Calculated properties

Cs3AgCd2Br8 [P-3m1] by r2SCAN+rVV10 → distance to the next valence band 0.00 eV
orthorhombic Nb₃O₇F [#65] by DFT (r2SCAN) → distance to the next valence band 0.17 eV
monoclinic Rb₃TlTh₂S₆ [#12] by r2SCAN+rVV10 → distance to the next valence band 0.62 eV
Y2Ag2Se3S [Cm] by DFT (r2SCAN) → distance to the next valence band 0.47 eV
monoclinic KTlTiO₃ [#15] by DFT (r2SCAN) → distance to the next valence band 0.00 eV
monoclinic HoCuW₂O₈ [#13] by DFT (r2SCAN) → distance to the next valence band 0.15 eV
cubic NaBaIrH₆ [#216] by DFT (r2SCAN) → distance to the next valence band 0.00 eV
rhombohedral K₂BaPb₃O₈ [#160] by DFT (r2SCAN) → distance to the next valence band 0.00 eV